Computed values

CsZnCoH6 in P312 / PBEsol / cell volume V (Z = 1): 106.1 Å³
NiCr₂GeO₆ in R3 / r²SCAN / unit cell volume (hexagonal axes): 286.2 Å³ / number of formula units Z: 3 / volume per atom: 9.540 Å³
Na₄PtPd in R3̄m / PBEsol / volume of the unit cell (hexagonal axes, Z = 3): 462.9 Å³
BeZnGe₂Sb₃P in P1 / r²SCAN / volume of the conventional unit cell: 196.7 Å³ / number of atoms in the cell: 8
Ca2LaSe3 in P-3m1 / r2SCAN+rVV10 / unit-cell volume: 158.9 Å³ / number of formula units Z: 1
NiGa2Al6 in P-62m / AM05 / volume of the conventional unit cell (Z = 1): 141.0 Å³
P₂SSe₂ in C2/m / LDA / unit-cell volume (Z = 4): 392.7 Å³ / volume per atom: 19.63 Å³
YAgSe₂ in P4̄2₁m / r²SCAN / unit-cell volume: 196.8 Å³ / number of formula units Z: 2 / volume per atom: 24.59 Å³
K₂CeMnO₄ in P2/m / r2SCAN+U / volume of the unit cell (8 atoms): 123.9 Å³
TaNb2Rh3 in P4/mmm / r²SCAN / volume of the unit cell (Z = 1): 93.76 Å³
ZnPdF6 in R-3 / r²SCAN / unit-cell volume (hexagonal axes): 290.2 Å³ / number of atoms in the cell: 24
IrCoAl₂ in P4/mmm / PBEsol / cell volume V: 49.34 Å³ / number of atoms in the cell: 4
ordered Mg₀.₂₅Cd₀.₇₅O in P4̄3m / LDA / cell volume V: 114.8 Å³ / number of atoms in the cell: 8
L21 Ni₂CuSb / PBEsol / conventional cell volume: 205.5 Å³ / number of atoms in the cell: 16
full-Heusler MnCo₂Al / r2SCAN+rVV10 / cell volume V (Z = 4): 180.0 Å³ / volume per atom: 11.25 Å³
L12 Mn₃Ge / TM / unit-cell volume (4 atoms): 46.89 Å³ / volume per atom: 11.72 Å³